Computed values

With r2SCAN meta-GGA, we obtain for a (111)-oriented cubic Rh4LaSr surface (F-43m) (terminated by a half-occupied layer of Rh, with Sr beneath) a work function Φ of 2.33 eV.